SevenNet-l3i5 (machine-learned potential) run on Ag2PbP2O7 [P-1] finished: conventional cell volume = 358.7 Å³, number of formula units Z = 2
GGA-PBEsol run on ScHfN2 [R-3m] finished: volume of the unit cell (hexagonal axes, Z = 3) = 135.0 Å³
r²SCAN+rVV10 run on AcGaO3 [R3m] finished: volume of the conventional unit cell (hexagonal axes, Z = 3) = 228.2 Å³
GGA-PBEsol run on Au5Ga intermetallic [R32] finished: unit-cell volume (hexagonal axes) = 302.9 Å³, number of formula units Z = 3, volume per atom = 16.83 Å³
HSE06+D3(BJ) run on titanium molybdenum sulfide (TiMoS4) [R3m] finished: unit cell volume (hexagonal axes, Z = 3) = 308.9 Å³
GGA-PBE run on YbPtGa2 intermetallic [Cmcm] finished: unit cell volume (Z = 4) = 303.4 Å³
GGA-PBEsol run on hafnium platinum silicide (HfPtSi) [Pnma] finished: unit cell volume (12 atoms) = 190.2 Å³
r²SCAN run on ytterbium nickel silicide (YbNi2Si2) [I4/mmm] finished: cell volume = 146.6 Å³, number of formula units Z = 2